Simulation summary

Sr7NiPt2O12 (R32) was studied in r²SCAN (remark: another spin order may be lower), where its magnetic moment equals 2.00 μB/formula unit.

WPdP8 (P-1, No. 2) was studied in r²SCAN, where its magnetic moment equals 0.00 μB/formula unit.

wurtzite ZnTe (P63mc) was studied in r²SCAN, where its magnetic moment equals 0.00 μB/formula unit.

HfMn2O3 (P-62c, No. 190) was studied in SOGGA11 (remark: another spin order may be lower), where its magnetic moment equals 7.41 μB/formula unit.